Compound & Space group & Theory & E(VB) − E(VB−1) [eV] \\
\hline
Y$_{2}$O$_{3}$ & Pbca & r2SCAN meta-GGA & 0.00 \\